crystal & space group & theory & remark & result \\
\hline
alpha-Ti & - & LDA & - & cell volume V 32.16 Å³; number of atoms in the cell 2 \\
RuMnP & P-62m & r²SCAN & not the ground state & cell volume V (9 atoms) 120.2 Å³ \\
ScPuCl5 & C2/c & r²SCAN+rVV10 & - & cell volume V 742.6 Å³; number of formula units Z 4 \\
Fe2RuAl3 & P4/mmm & PBEsol & - & cell volume V 72.76 Å³; number of atoms in the cell 6; volume per atom 12.13 Å³ \\
Mo3VO6 & R3 & r²SCAN+U & - & cell volume V (hexagonal axes) 346.8 Å³; number of formula units Z 3 \\
AlSc2N3 & P-3m1 & LDA & - & cell volume V (Z = 1) 59.69 Å³ \\
AlInSc2N4 & Cmmm & SevenNet-0 (machine-learned potential) & - & cell volume V 177.7 Å³; number of formula units Z 2; volume per atom 11.11 Å³ \\
Co2NiTe4 & Fd-3m & PET-OMat-S (machine-learned potential) & - & cell volume V (56 atoms) 1188 Å³; volume per atom 21.21 Å³ \\
MnCoNiGe & F-43m & PBEsol & - & cell volume V 184.3 Å³; number of atoms in the cell 16 \\
Ti4C3Sb & C2/m & GFN1-xTB (tight binding) & - & cell volume V (16 atoms) 177.4 Å³; volume per atom 11.09 Å³ \\
AgSrP & P63/mmc & r²SCAN & - & cell volume V 140.1 Å³; number of atoms in the cell 6 \\
KI & Fm-3m & r²SCAN+D3(BJ) & - & cell volume V (Z = 4) 345.7 Å³ \\